Calculated properties

Lu2Ni2Te (space group #187); HSE06; computed band-gap energy: 0.00 eV
YCuO3 (space group #57); TASK; computed band-gap energy: 1.31 eV
CsK2MoS4 (space group #42); HSE06; computed band-gap energy: 0.96 eV
ordered Sn0.125Ge0.8125Si0.0625 (space group #156), strained +5.4% in shear between [0001] and [11-20]; r2SCAN; computed band-gap energy: 0.00 eV
YCmS3 (space group #63); HSE06; computed band-gap energy: 1.65 eV
LaNiRhSbAs (space group #129); HSE06; computed band-gap energy: 0.00 eV
ZrRuRhZn (space group #47); r2SCAN; computed band-gap energy: 0.00 eV
BaSr2Po3 (space group #164); r2SCAN+rVV10; computed band-gap energy: 1.79 eV